Computed values

With r2SCAN meta-GGA, we obtain for LaMgAg2Au4 (space group R-3m, rhombohedral) a heat of formation of -0.46 eV/atom.
With HSE06 hybrid DFT, we obtain for CuRh2Al (space group Fm-3m) a heat of formation of -0.68 eV/atom.
Calculations on Zr7Cr6 (space group R-3m, rhombohedral) with DFT (PBEsol) yield a heat of formation of 0.12 eV/atom.
With r2SCAN meta-GGA, we obtain for RbAuF4 (space group I4/mcm, tetragonal) a heat of formation of -1.96 eV/atom.
With LAK, we obtain for CaMn2O4 marokite a heat of formation of -2.54 eV/atom.
Calculations on HfBr4 (space group P2/c, monoclinic) with r2SCAN+D3(BJ) yield a heat of formation of -1.81 eV/atom. Measurements on HfBr4 (cubic, Pa-3) find a formation enthalpy of -766.1 kJ/mol (298 K).
Calculations on NaMoRe2O6 (space group P1, triclinic) with r2SCAN meta-GGA yield a heat of formation of -1.79 eV/atom.
Calculations on Co2AgCu2 (space group R-3m, rhombohedral) with SevenNet-0 (machine-learned potential) yield a heat of formation of 0.26 eV/atom.
Calculations on Au2LiSb (space group P4/mmm, tetragonal) with HSE06 hybrid DFT (remark: doubtful: it includes the strain energy of another functional's geometry) yield a heat of formation of -0.23 eV/atom.
Calculations on Sc5MnCu4 (space group P4/mmm, tetragonal) with r2SCAN meta-GGA yield a heat of formation of -0.22 eV/atom.
Calculations on spinel ZnGa2O4 (space group Fd-3m, cubic) with revPBE+D3 yield a heat of formation of -1.74 eV/atom.
With r2SCAN meta-GGA, we obtain for LaCoAl (space group Pbcm, orthorhombic) a heat of formation of -0.26 eV/atom.
With r2SCAN meta-GGA, we obtain for Mg5Rh6In (space group Immm, orthorhombic) a heat of formation of -0.51 eV/atom.
With HSE06 hybrid DFT, we obtain for In4Al3As2P5 (space group R3m, rhombohedral) a heat of formation of -0.46 eV/atom.
Calculations on PdSiS3 (space group C2/m, monoclinic) with DFT-LDA (remark: doubtful: it includes the strain energy of another functional's geometry) yield a heat of formation of -0.65 eV/atom.
Calculations on LaYSc3 (space group C2/m, monoclinic) with r2SCAN meta-GGA yield a heat of formation of 0.10 eV/atom.